| Compound | Symmetry | Case | Theory | Remark | Result |
|---|---|---|---|---|---|
| monoclinic Mn₂BaO₄ | P2₁/m, No. 11 | - | r2SCAN+U | - | C_V,m at 50 K 24.5 J/(mol K); C_V,m at 100 K 60.9 J/(mol K); C_V,m at 200 K 112.7 J/(mol K); C_V,m at 298 K 138.6 J/(mol K); C_V,m at 600 K 163.8 J/(mol K); C_V,m at 1000 K 170.8 J/(mol K) |
| amorphous Zr57Al27Y16 oxynitride with 10% N | - | - | r2SCAN+rVV10 | a learned potential made the glass | S_vib(300 K) 2.14 k_B per atom; zero-point energy 72.4 meV atom⁻¹ |
| hexagonal Ga₂FeTa₆ | P-62m, No. 189 | - | r2SCAN | - | energy above hull (E_hull) 30 meV atom⁻¹; E_coh 6.65 eV per atom; DOS(E_F) 0.45 per eV per atom; unrenormalised electronic heat capacity coefficient 9.54 mJ/(mol K²); ρ_calc 14.37 g/cm^3; formation enthalpy with spin-orbit coupling -0.208 eV per atom |
| L12 TaCo3 | Pm-3m | +1.6% biaxial strain in the (111) plane | PBEsol+DMFT | - | electronic specific-heat coefficient γ 12.180 mJ/(mol K²) |
| glassy Te₄₅Se₃₅P₁₅Ge₅ | - | - | r2SCAN+rVV10 | a learned potential made the glass | S_vib(300 K) 5.32 k_B per atom; zero-point energy 25.2 meV atom⁻¹ |
| marcasite-type RuAs₂ | Pnnm, No. 58 | - | r2SCAN | - | C_V,m at 50 K 11.1 J/(mol K); C_V,m at 100 K 37.8 J/(mol K); C_V,m at 200 K 61.5 J/(mol K); C_V,m at 298 K 68.4 J/(mol K); C_V,m at 600 K 73.2 J/(mol K); C_V,m at 1000 K 74.1 J/(mol K) |
| Ru2IrGa4 | I4/mmm | - | r2SCAN | - | energy above hull (E_hull) 54 meV atom⁻¹; E_coh 4.84 eV per atom; DOS(E_F) 0.20 per eV per atom; unrenormalised electronic heat capacity coefficient 3.36 mJ/(mol K²); ρ_calc 10.67 g/cm^3; formation enthalpy with spin-orbit coupling -0.386 eV per atom |
| trigonal Sn₂Ti₆O | P-3m1, No. 164 | - | PBEsol+DMFT | - | electronic specific-heat coefficient γ 29.052 mJ/(mol K²) |
| orthorhombic InZr₃N | Cmcm, No. 63 | - | r2SCAN, harmonic | - | r2SCAN ratio of the top to the bottom of the first phonon gap (1 if gapless) 1.67; ZPVE (r²SCAN) 41.0 meV atom⁻¹; r2SCAN vibrational entropy at 298 K 144.5 J/(mol K) |
| hexagonal ZrHfAs | P-62m, No. 189 | - | r2SCAN | - | energy above hull (E_hull) 39 meV atom⁻¹; E_coh 5.92 eV per atom; DOS(E_F) 0.47 per eV per atom; unrenormalised electronic heat capacity coefficient 3.33 mJ/(mol K²); ρ_calc 9.83 g/cm^3; formation enthalpy with spin-orbit coupling -0.952 eV per atom |
| cubic GaNb₆Ge | Pm-3, No. 200 | - | PBEsol+DMFT | - | electronic specific-heat coefficient γ 30.936 mJ/(mol K²) |
| hexagonal RuTc₃ | P6₃/mmc, No. 194 | - | r2SCAN | - | energy above hull (E_hull) 0.0 meV atom⁻¹; E_coh 6.32 eV per atom; DOS(E_F) 0.89 per eV per atom; unrenormalised electronic heat capacity coefficient 8.44 mJ/(mol K²); ρ_calc 11.7 g/cm^3 |
| rhombohedral PtNi₂CoSc₄ | R-3m, No. 166 | - | r2SCAN | - | energy above hull (E_hull) 10 meV atom⁻¹; E_coh 5.13 eV per atom; DOS(E_F) 0.46 per eV per atom; unrenormalised electronic heat capacity coefficient 8.72 mJ/(mol K²); ρ_calc 7.05 g/cm^3; formation enthalpy with spin-orbit coupling -0.648 eV per atom |
| Ni3CuN | Pm-3m | - | PBEsol+DMFT | - | electronic specific-heat coefficient γ 21.370 mJ/(mol K²) |
| monoclinic CoLa₂GeO₆ | P2₁/c, No. 14 | - | r2SCAN+U | - | lattice vibrational entropy at 50 K 14 J/(mol K); lattice vibrational entropy at 100 K 54 J/(mol K); lattice vibrational entropy at 200 K 141 J/(mol K); lattice vibrational entropy at 298 K 215 J/(mol K); lattice vibrational entropy at 600 K 369 J/(mol K); lattice vibrational entropy at 1000 K 492 J/(mol K) |
| orthorhombic RuVB₂ | Pmc2₁, No. 26 | - | r2SCAN | - | energy above hull (E_hull) 112 meV atom⁻¹; E_coh 6.36 eV per atom; DOS(E_F) 0.67 per eV per atom; unrenormalised electronic heat capacity coefficient 6.28 mJ/(mol K²); ρ_calc 7.72 g/cm^3 |
| TiNb2Mn3 | P4/mmm | (110) surface, 4.2 Å film | PBEsol+DMFT | - | electronic specific-heat coefficient γ 57.594 mJ/(mol K²) |
| glassy Si₀.₆₈La₀.₂₆B₀.₀₆O₀.₈₃N₀.₆₈ | - | - | r2SCAN+rVV10 | a learned potential made the glass | S_vib(300 K) 1.86 k_B per atom; zero-point energy 95.6 meV atom⁻¹ |
| tetragonal Au₄CoSc₅ | P4/mmm, No. 123 | - | r2SCAN | - | energy above hull (E_hull) 11 meV atom⁻¹; E_coh 4.60 eV per atom; DOS(E_F) 0.59 per eV per atom; unrenormalised electronic heat capacity coefficient 13.9 mJ/(mol K²); ρ_calc 9.53 g/cm^3; formation enthalpy with spin-orbit coupling -0.775 eV per atom |
| tetragonal AmKSe₄ | P4/nbm, No. 125 | - | r2SCAN+rVV10 | - | lattice vibrational entropy at 50 K 39.0 J/(mol K); lattice vibrational entropy at 100 K 104.4 J/(mol K); lattice vibrational entropy at 200 K 193.8 J/(mol K); lattice vibrational entropy at 298 K 250.8 J/(mol K); lattice vibrational entropy at 600 K 353.4 J/(mol K); lattice vibrational entropy at 1000 K 429.6 J/(mol K) |
| GeSiON2 | P21 | - | r2SCAN | - | lattice vibrational entropy at 50 K 2.5 J/(mol K); lattice vibrational entropy at 100 K 12.5 J/(mol K); lattice vibrational entropy at 200 K 39.5 J/(mol K); lattice vibrational entropy at 298 K 65.0 J/(mol K); lattice vibrational entropy at 600 K 129.5 J/(mol K); lattice vibrational entropy at 1000 K 186.5 J/(mol K) |
| tetragonal InTaZr₂ | P4/mmm, No. 123 | - | r2SCAN | - | energy above hull (E_hull) 94 meV atom⁻¹; E_coh 5.60 eV per atom; DOS(E_F) 0.89 per eV per atom; unrenormalised electronic heat capacity coefficient 8.40 mJ/(mol K²); ρ_calc 9.31 g/cm^3; formation enthalpy with spin-orbit coupling -0.173 eV per atom |
| trigonal CrTaTi₄B₄ | P3m1, No. 156 | - | PBEsol+DMFT | - | electronic specific-heat coefficient γ 41.26 mJ/(mol K²) |
| tetragonal ZnNiHf₂ | P4/mmm, No. 123 | - | r2SCAN | - | energy above hull (E_hull) 90 meV atom⁻¹; E_coh 5.00 eV per atom; DOS(E_F) 0.68 per eV per atom; unrenormalised electronic heat capacity coefficient 6.44 mJ/(mol K²); ρ_calc 11.92 g/cm^3; formation enthalpy with spin-orbit coupling -0.286 eV per atom |